DFT results

compound & space group & method & remark & result \\
\hline
AlInNSb & R3m & DFT (PBE) & - & cell volume V (hexagonal axes) 267.3 Å³; number of atoms in the cell 12 \\
SiBr2Cl & C2/m & HSE06 hybrid DFT & - & cell volume V 675.2 Å³; number of formula units Z 4 \\
Au2CuIn2 & P-3m1 & DFT (PBEsol) & - & cell volume V (Z = 1) 96.77 Å³ \\
Zn2CdIn3P3Se3 & Cm & DFT (PBEsol) & - & cell volume V 597.1 Å³; number of formula units Z 2 \\
As8Cl18F2 & P-1 & rev-vdW-DF2 & - & cell volume V (28 atoms) 831.9 Å³; volume per atom 29.71 Å³ \\
α-quartz silicon dioxide & - & r2SCAN meta-GGA & doubtful & cell volume V 113.9 Å³; number of formula units Z 3 \\
cesium strontium bromide & Cm & DFT-LDA & - & cell volume V 386.1 Å³; number of formula units Z 2 \\
BaRb2SnTe4 & I-42m & r²SCAN+rVV10 & - & cell volume V (16 atoms) 625.8 Å³ \\
Cu4YZr & Pmmm & r2SCAN meta-GGA & - & cell volume V 99.24 Å³; number of formula units Z 1 \\
O9Pb3SnZr2 & P3m1 & DFT (PBEsol) & - & cell volume V (Z = 1) 213.9 Å³; volume per atom 14.26 Å³ \\
Br2CdO2Sn2 & C2/m & r²SCAN+rVV10 & - & cell volume V (14 atoms) 314.1 Å³ \\
Mn2Rh3Sb & P-3m1 & MACE-MPA-0 (machine-learned potential) & - & cell volume V (6 atoms) 91.45 Å³; volume per atom 15.24 Å³ \\